r2SCAN+U gives orthorhombic CsMnPO₄ in #33 a nearest neighbours (P–O) of 1.53 Å, a nearest neighbours (Mn–O) of 2.01 Å and a nearest neighbours (Cs–O) of 3.03 Å. r2SCAN meta-GGA gives cubic Fe₃Ge in #223 a nearest neighbours (Fe–Fe) of 2.31 Å and a nearest neighbours (Fe–Ge) of 2.59 Å.